Simulation summary

Compound; Symmetry; Functional; Remark; Result
YInSe3; R3c; DFT (PBEsol); doubtful; "mean electronic dielectric constant ε∞ 10.03; static refractive index n(0) averaged over directions 3.167"
Sc₂AsPO₆; No. 160; r2SCAN meta-GGA; -; "mean electronic dielectric constant ε∞ 3.643; static refractive index n(0) averaged over directions 1.909; birefringence n∥ − n⊥ relative to the optic axis -0.126"
CsRbLiAlH6; P3m1; r2SCAN meta-GGA; -; "mean electronic dielectric constant ε∞ 3.044; static refractive index n(0) averaged over directions 1.745; birefringence n∥ − n⊥ relative to the optic axis 0.011"
rubidium dichloroiodate; No. 194; r²SCAN+D3(BJ); -; "mean electronic dielectric constant ε∞ 2.493; static refractive index n(0) averaged over directions 1.579; birefringence n∥ − n⊥ relative to the optic axis 0.431"